First-principles data

| compound | symmetry | system | theory | remark | result | experimental value |
|---|---|---|---|---|---|---|
| Ti3Mn2Ir | P4/mmm | - | r2SCAN | - | electrons per atom (filled shells, Ti 3d) 2.9; band centre from the Fermi level (filled shells, Ti 3d) -2.10 eV; electrons per atom (filled shells, Mn 3d) 6.0; band centre from the Fermi level (filled shells, Mn 3d) -1.61 eV; electrons per atom (filled shells, Ir 5d) 8.0; band centre from the Fermi level (filled shells, Ir 5d) -3.75 eV | - |
| InPt₄Ho | F4̄3m, No. 216 | - | r2SCAN | - | unscreened plasma energy of free electrons 3.75 eV; lowest plasmon 13.15 eV; sunlight absorbed by an opaque piece 42 %; daylight through a 10 nm film 15 %; mean interband ε2 from 800 to 2500 nm 37 | - |
| ScLaGeO₅ | C2/c, No. 15 | - | r2SCAN | - | electron Frohlich coupling 2.63; electron polaron binding 151 meV; electron polaron mass 0.94 m_e; hole Frohlich coupling 4.49; hole polaron binding 274 meV; mean longitudinal polar phonon 56 meV | - |
| CdGeAs₂ | Amm2, No. 38 | - | PET-OMAD-S (machine-learned potential) | - | bulk modulus 54 GPa | CdGeAs2 (I-42d): bulk modulus 70 GPa |
| BaCoIn6 | P4/mmm | - | r2SCAN | - | field gradient Vzz (Ba) 3.22 ×10²¹ V/m²; field gradient's asymmetry (Ba) 0.00; quadrupole coupling size (Ba) 18.4 MHz; highest NQR line (Ba) 9.18 MHz; field gradient Vzz (Co) 6.43 ×10²¹ V/m²; field gradient's asymmetry (Co) 0.00 | - |
| 2H-AlN | - | Sc_Al-Ge_Al | r2SCAN | - | metastable transition level above valence band (+1/0) 4.22 eV; metastable transition level above valence band (0/-1) 3.78 eV | - |
| MnV₃ | R3̄m, No. 166 | - | r2SCAN | - | plasma frequency 3.71 eV; rms Fermi velocity 2.88 ×10⁵ m/s; resistivity times mean free path 12.1 ×10⁻¹⁶ Ω m²; lowest plasma frequency 3.71 eV; highest plasma frequency 3.72 eV; resistivity times mean free path along best axis 11.5 ×10⁻¹⁶ Ω m² | - |
| RhYTe | F4̄3m, No. 216 | for T = 600 K | r2SCAN | - | cubic forces at classical thermal displacements percent of harmonic 23; four phonon percent of heat carrying phonons scattering 19; tunnelling percent of conductivity 3 | - |
| RbC₃O₃ | C2/m, No. 12 | - | r2SCAN | - | electrons per atom (filled shells, Rb 4p) 6.0; band centre from the valence band top (filled shells, Rb 4p) -9.47 eV; electrons per atom (filled shells, C 2p) 2.0; band centre from the valence band top (filled shells, C 2p) -6.13 eV; electrons per atom (filled shells, O 2p) 4.6; band centre from the valence band top (filled shells, O 2p) -3.81 eV | - |
| InAu₂Mg₄ | R3̄m, No. 166 | - | r2SCAN | - | nearest neighbours (Mg–Au) 2.71 Å; nearest neighbours (Mg–In) 2.97 Å | - |
| GaHf₂Si₃ | R3̄m, No. 166 | - | PBEsol | - | bulk modulus 134 GPa | - |
| β-Si₃N₄ | P6₃/m, No. 176 | B_Si-B_Si | PBE0 | - | binding energy (positive if they attract) (B_Si(-1) + B_Si(0) → B_Si–B_Si(-1)) 0.36 eV; binding energy (positive if they attract) (B_Si(-1) + B_Si(-1) → B_Si–B_Si(-2)) -0.75 eV | - |
| Ga₂RuPa | P2₁/m, No. 11 | - | r2SCAN | - | states at the Fermi level 0.67 per eV per atom | - |
| HfO₂ | Pca2₁, No. 29 | Y_Hf-F_O | HSE06 | - | binding energy (positive if they attract) (F_O(+1) + Y_Hf(0) → F_O–Y_Hf(+1)) 0.27 eV; binding energy (positive if they attract) (F_O(+1) + Y_Hf(-1) → F_O–Y_Hf(0)) 0.43 eV; binding energy (positive if they attract) (F_O(-1) + Y_Hf(-1) → F_O–Y_Hf(-2)) 0.20 eV | - |
| crystalline Zr₃Sc on top of a-Al₂O₃, interfacial oxygen 4.5 nm⁻² | - | - | r2SCAN with HSE06 band edges | a learned potential made the glass; doubtful | hole barrier 4.836 eV | - |
| Sr6CdSn(BO3)6 | R-3 | holes | r2SCAN + spin-orbit coupling | The holes are so heavy that they may hop rather than move in bands, which the calculation assumes | highest power factor over relaxation time (300 K) 7.7 ×10¹⁰ W/(m K² s); highest power factor over relaxation time (600 K) 7.3 ×10¹⁰ W/(m K² s); highest power factor over relaxation time (900 K) 6.4 ×10¹⁰ W/(m K² s) | - |